Formula & Space group & Functional & Vibrational free energy F_vib at T = 50 K [meV per atom] & Vibrational free energy F_vib at T = 100 K [meV per atom] & Vibrational free energy F_vib at T = 200 K [meV per atom] & Vibrational free energy F_vib at T = 298 K [meV per atom] & Vibrational free energy F_vib at T = 600 K [meV per atom] & Vibrational free energy F_vib at T = 1000 K [meV per atom] \\
\hline
RbSb2F7 & P2_1/c & r²SCAN+rVV10 & 41 & 37 & 19 & -9 & -135 & -360 \\